Calculated properties

Q: What does r2SCAN give for YPd2Al5 [Immm]?
A: The interband contribution to ε2 at 0.5 eV is 44, the interband contribution to ε2 at 0.75 eV is 31, the interband contribution to ε2 at 1 eV is 27, the interband contribution to ε2 at 1.25 eV is 22, the interband contribution to ε2 at 1.5 eV is 24 and the interband contribution to ε2 at 2 eV is 24.

Task: estimate the r2SCAN result for Ca2ScHfP4 [P2/m].
Answer: interband contribution to ε2 at 3 eV 5.3 and interband contribution to ε2 at 5 eV 9.1

Task: estimate the r²SCAN+rVV10 result for PtTi2Te6 [P-31m].
Answer: interband contribution to ε2 at 3 eV 15 and interband contribution to ε2 at 5 eV 6.5

Q: What does r²SCAN+rVV10 give for Ca4Te3 [R-3m]?
A: The interband contribution to ε2 at 3 eV is 1.4 and the interband contribution to ε2 at 5 eV is 6.3.

Task: estimate the r2SCAN result for LaAg3 [P6_3/mmc].
Answer: interband contribution to ε2 at 3 eV 4.7 and interband contribution to ε2 at 5 eV 8.8

Q: What does r2SCAN give for Ta4Nb3Ru [P4/mmm]?
A: The interband contribution to ε2 at 3 eV is 16 and the interband contribution to ε2 at 5 eV is 18.

Task: estimate the r2SCAN result for Fe2PtGe [P4/mmm].
Answer: interband contribution to ε2 at 0.5 eV 38, interband contribution to ε2 at 0.75 eV 31, interband contribution to ε2 at 1 eV 26, interband contribution to ε2 at 1.25 eV 23, interband contribution to ε2 at 1.5 eV 21 and interband contribution to ε2 at 2 eV 14

Q: What does r2SCAN give for MgAg2Ga [P6_3/mmc]?
A: The interband contribution to ε2 at 3 eV is 14 and the interband contribution to ε2 at 5 eV is 2.9.

Task: estimate the r2SCAN result for Ca3PdAg2 [Cmmm].
Answer: interband contribution to ε2 at 0.5 eV 15, interband contribution to ε2 at 0.75 eV 11, interband contribution to ε2 at 1 eV 16, interband contribution to ε2 at 1.25 eV 20, interband contribution to ε2 at 1.5 eV 20 and interband contribution to ε2 at 2 eV 6.2

Q: What does r²SCAN+rVV10 give for Y5BiTe5 [C2/m]?
A: The interband contribution to ε2 at 0.5 eV is 12, the interband contribution to ε2 at 0.75 eV is 7.8, the interband contribution to ε2 at 1 eV is 2.7, the interband contribution to ε2 at 1.25 eV is 1.3, the interband contribution to ε2 at 1.5 eV is 0.88 and the interband contribution to ε2 at 2 eV is 3.0.

Task: estimate the r2SCAN result for CrCu4Sn [F-43m].
Answer: interband contribution to ε2 at 3 eV 12 and interband contribution to ε2 at 5 eV 8.1

Task: estimate the r2SCAN result for Y2Mg3Ag2 [C2/m].
Answer: interband contribution to ε2 at 3 eV 7.0 and interband contribution to ε2 at 5 eV 5.2

Q: What does r²SCAN+rVV10 give for Ba3Pt2As4 [C2/m]?
A: The interband contribution to ε2 at 3 eV is 9.9 and the interband contribution to ε2 at 5 eV is 5.9.

Task: estimate the r2SCAN result for CuNi4S8 [F-43m].
Answer: interband contribution to ε2 at 0.5 eV 6.0, interband contribution to ε2 at 0.75 eV 12, interband contribution to ε2 at 1 eV 23, interband contribution to ε2 at 1.25 eV 26, interband contribution to ε2 at 1.5 eV 26 and interband contribution to ε2 at 2 eV 17

Task: estimate the r²SCAN+rVV10 result for MgSc5Se8 [F-43m].
Answer: interband contribution to ε2 at 0.5 eV 2.9, interband contribution to ε2 at 0.75 eV 2.0, interband contribution to ε2 at 1 eV 0.26, interband contribution to ε2 at 1.25 eV 0.77, interband contribution to ε2 at 1.5 eV 0.37 and interband contribution to ε2 at 2 eV 0.01

Task: estimate the r²SCAN+rVV10 result for Ca3Rh2Bi4 [C2/m].
Answer: interband contribution to ε2 at 0.5 eV 43, interband contribution to ε2 at 0.75 eV 38, interband contribution to ε2 at 1 eV 32, interband contribution to ε2 at 1.25 eV 26, interband contribution to ε2 at 1.5 eV 20 and interband contribution to ε2 at 2 eV 13

Task: estimate the r2SCAN result for Sr2Pd5Ag12 [R-3m].
Answer: interband contribution to ε2 at 0.5 eV 74, interband contribution to ε2 at 0.75 eV 34, interband contribution to ε2 at 1 eV 23, interband contribution to ε2 at 1.25 eV 19, interband contribution to ε2 at 1.5 eV 15 and interband contribution to ε2 at 2 eV 10

Task: estimate the r2SCAN result for MoRhPdPt [P4mm].
Answer: interband contribution to ε2 at 3 eV 21 and interband contribution to ε2 at 5 eV 6.7

Q: What does r2SCAN give for Sc6GeSe2S3 [C2/m]?
A: The interband contribution to ε2 at 3 eV is 7.4 and the interband contribution to ε2 at 5 eV is 6.6.

Q: What does r2SCAN give for Ti4Co3Cu [Pmmm]?
A: The interband contribution to ε2 at 0.5 eV is 49, the interband contribution to ε2 at 0.75 eV is 38, the interband contribution to ε2 at 1 eV is 19, the interband contribution to ε2 at 1.25 eV is 15, the interband contribution to ε2 at 1.5 eV is 15 and the interband contribution to ε2 at 2 eV is 16.

Task: estimate the r2SCAN result for Sc3Zr3IrTe2 [P-62m].
Answer: interband contribution to ε2 at 3 eV 11 and interband contribution to ε2 at 5 eV 7.5

Q: What does r2SCAN give for Mg3RhPt2In3 [P-62m]?
A: The interband contribution to ε2 at 0.5 eV is 89, the interband contribution to ε2 at 0.75 eV is 44, the interband contribution to ε2 at 1 eV is 35, the interband contribution to ε2 at 1.25 eV is 35, the interband contribution to ε2 at 1.5 eV is 27 and the interband contribution to ε2 at 2 eV is 13.

Task: estimate the r2SCAN result for Ba2Ag3In4Al [P-4m2].
Answer: interband contribution to ε2 at 0.5 eV 82, interband contribution to ε2 at 0.75 eV 40, interband contribution to ε2 at 1 eV 25, interband contribution to ε2 at 1.25 eV 22, interband contribution to ε2 at 1.5 eV 19 and interband contribution to ε2 at 2 eV 13

Task: estimate the r²SCAN+rVV10 result for La8GeSe4S3 [R-3m].
Answer: interband contribution to ε2 at 0.5 eV 52, interband contribution to ε2 at 0.75 eV 13, interband contribution to ε2 at 1 eV 5.8, interband contribution to ε2 at 1.25 eV 3.2, interband contribution to ε2 at 1.5 eV 2.6 and interband contribution to ε2 at 2 eV 4.0